Computed values

Q: What does r2SCAN+D3(BJ) give for SSb$_4$SeTe$_4$ (Cm)?
A: The unit cell volume is 603.8 Å³ and the number of formula units Z is 2.